r2SCAN meta-GGA gives La4PdGa (C2/c) a Pd-site V<sub>zz</sub> of 15.9 ×10²¹ V/m², a η of the EFG at Pd of 0.15, a modulus of the palladium nuclear quadrupole coupling e²Qq/h of 253 MHz, a highest pure quadrupole resonance frequency of palladium of 75.6 MHz, a Ga-site V<sub>zz</sub> of 3.94 ×10²¹ V/m² and a η of the EFG at Ga of 0.66.